Simulation summary

At the r2SCAN+rVV10 level, a film of cubic ZrIr3(100) on cubic SrTiO3(100) (remark: this method failed a lab check: work of separation) shows a W_sep of 2.97 J/m2.
At the r2SCAN+rVV10 level, V(110) on LaInO3(100) (orthorhombic perovskite structure) (remark: this method failed its lab check) shows a W_sep of 3.52 J/m2, a metal–substrate work of adhesion Wa (not exceeding 2σ_metal) of 3.52 J/m2 and an angle of contact of 78 deg.
At the r2SCAN+rVV10 level, a film of tetragonal Nb3B2(110) on cubic TaN(100) shows a W_sep of 4.00 J/m2, a minimum interfacial distance of 2.17 angstrom and a work function of Nb3B2 minus that of TaN of 1.75 eV.
According to r2SCAN+rVV10, a film of monoclinic HfZrO4(001) [ferroelectric hafnia (100)] on tetragonal AgTaF6(001) has a W_sep of 1.55 J/m2, a minimum interfacial distance of 1.96 angstrom and a potential step due to the interface dipole of 0.25 eV.
According to r2SCAN+rVV10, a Pb(111) coating on CaCO3(10−14) (calcite type) (remark: this method failed a lab check: a work of adhesion's change between two substrates) has a W_sep of 0.33 J/m2, a metal–substrate work of adhesion Wa (not exceeding 2σ_metal) of 0.33 J/m2 and an angle of contact of 107 deg.
At the r2SCAN+rVV10 level, a film of orthorhombic Bi2O2S(110) on rhombohedral Ba3Nb2O8(01-12) shows a W_sep of 0.73 J/m2, a minimum interfacial distance of 2.40 angstrom and a potential step due to the interface dipole of 0.48 eV.
According to r2SCAN+rVV10, a film of hexagonal AgCoO2(0001) on rhombohedral Ga2O3(0001) has a W_sep of 1.20 J/m2, a minimum interfacial distance of 2.16 angstrom and a potential step due to the interface dipole of -0.274 eV.
At the r2SCAN+rVV10 level, Pnma TiSi(001) on Fm-3m Ir(111) shows a W_sep of 4.57 J/m2, a minimum interfacial distance of 2.30 angstrom and a work function of TiSi minus that of Ir of -1.68 eV.
According to r2SCAN+rVV10, F-43m GaP(110) on R-3m Sb2Te3(0001) has a W_sep of 0.297 J/m2, a minimum interfacial distance of 3.32 angstrom and a potential step due to the interface dipole of 0.285 eV.
According to r2SCAN+rVV10, a film of cubic ScAl3(110) on cubic SmRh(110), fit 2 has a W_sep of 2.93 J/m2, a minimum interfacial distance of 2.38 angstrom and a work function of ScAl3 minus that of SmRh of 0.698 eV.
According to r2SCAN+rVV10, a film of orthorhombic Fe3Al2Si4(001) on trigonal HfS2(0001) (remark: this method failed a lab check: work of separation) has a W_sep of 1.33 J/m2.
At the r2SCAN+rVV10 level, P4/mmm CoPt(001) on Fm-3m PbS(100) (remark: this method failed a lab check: work of separation) shows a W_sep of 1.94 J/m2.
At the r2SCAN+rVV10 level, a film of cubic TiN(100) on trigonal La2O2Se(0001) (remark: this method failed a lab check: work of separation) shows a W_sep of 1.17 J/m2.
According to r2SCAN+rVV10, a film of hexagonal NbN(10-10) on rhombohedral CaCN2(01-12) (remark: this method failed a lab check: work of separation) has a W_sep of 0.75 J/m2.
At the r2SCAN+rVV10 level, a film of trigonal Ta2N(11-2-1) on tetragonal RuO2(101) shows a W_sep of 4.40 J/m2, a minimum interfacial distance of 1.89 angstrom and a work function of Ta2N minus that of RuO2 of -1.09 eV.
At the r2SCAN+rVV10 level, Pm-3m HoRh(111) on P63/mmc Er(0001) shows a W_sep of 3.51 J/m2, a minimum interfacial distance of 2.55 angstrom and a work function of HoRh minus that of Er of 0.60 eV.
At the r2SCAN+rVV10 level, P-3m1 BaMg2Bi2(0001) on R-3 In6WO12(0001) shows a W_sep of 1.05 J/m2, a minimum interfacial distance of 1.95 angstrom and a potential step due to the interface dipole of -0.99 eV.
At the r2SCAN+rVV10 level, a film of cubic CaF2(110) on cubic Si(110), fit 4 shows a W_sep of 0.645 J/m2, a minimum interfacial distance of 1.72 angstrom and a potential step due to the interface dipole of -2.79 eV.
At the r2SCAN+rVV10 level, a film of cubic Ni(111) on cubic Ta(110) shows a W_sep of 5.37 J/m2, a minimum interfacial distance of 2.40 angstrom and a work function of Ni minus that of Ta of 0.0610 eV.
According to r2SCAN+rVV10, a film of cubic TiN(100) on tetragonal BaZrN2(001) (remark: this method failed a lab check: work of separation) has a W_sep of 1.01 J/m2.
According to r2SCAN+rVV10, a film of tetragonal MgF2(110) on tetragonal LaCuOS(001) has a W_sep of 0.492 J/m2, a minimum interfacial distance of 2.02 angstrom and a potential step due to the interface dipole of 0.355 eV.
At the r2SCAN+rVV10 level, a film of cubic Na(110) on hexagonal Ru(0001) shows a W_sep of 1.64 J/m2, a minimum interfacial distance of 2.85 angstrom and a work function of Na minus that of Ru of -2.26 eV.
According to r2SCAN+rVV10, a film of cubic Ir2P(110) on cubic RuSi(110) (remark: this method failed a lab check: work of separation) has a W_sep of 3.75 J/m2.
According to r2SCAN+rVV10, Pm-3m VRh3(111) on Fm-3m ScB12(111) has a W_sep of 6.02 J/m2, a minimum interfacial distance of 2.19 angstrom and a work function of VRh3 minus that of ScB12 of -0.797 eV.
According to r2SCAN+rVV10, P63/mmc Re(10-10) on P-6m2 NbN(10-10) has a W_sep of 3.93 J/m2, a minimum interfacial distance of 1.96 angstrom and a work function of Re minus that of NbN of -0.778 eV.
According to r2SCAN+rVV10, a film of orthorhombic AgCuS(010) on cubic BaSnO3(100) has a W_sep of 0.753 J/m2, a minimum interfacial distance of 2.27 angstrom and a potential step due to the interface dipole of 0.376 eV.
At the r2SCAN+rVV10 level, a film of cubic Au(111) on rhombohedral CaSnF6(11-20), fit 2 (remark: this method failed a lab check: work of separation) shows a W_sep of 0.390 J/m2.
According to r2SCAN+rVV10, an Ag(001) coating on Ta2O5(110) (B-type pentoxide type) (remark: this method failed a lab check: a work of adhesion's change between two substrates) has a W_sep of 0.81 J/m2, a metal–substrate work of adhesion Wa (not exceeding 2σ_metal) of 0.81 J/m2 and an angle of contact of 112 deg.
According to r2SCAN+rVV10, a film of cubic PbS(111) on cubic Be2C(111) has a W_sep of 0.319 J/m2, a minimum interfacial distance of 2.77 angstrom and a potential step due to the interface dipole of -0.0415 eV.
According to r2SCAN+rVV10, a film of tetragonal BaSe3(101) on monoclinic Bi2O3(10-1) has a W_sep of 0.68 J/m2, a minimum interfacial distance of 2.66 angstrom and a potential step due to the interface dipole of 0.37 eV.
According to r2SCAN+rVV10, Rh(001) on AlN(11−20) (wurtzite structure) (remark: this method failed its lab check) has a W_sep of 2.85 J/m2, a metal–substrate work of adhesion Wa (not exceeding 2σ_metal) of 2.85 J/m2 and an angle of contact of 94 deg.
According to r2SCAN+rVV10, a Mo(110) coating on VN(001) (rock salt type) has a W_sep of 3.04 J/m2, a metal–substrate work of adhesion Wa (not exceeding 2σ_metal) of 3.04 J/m2, an angle of contact of 96 deg and an interface spacing of 1.96 angstrom.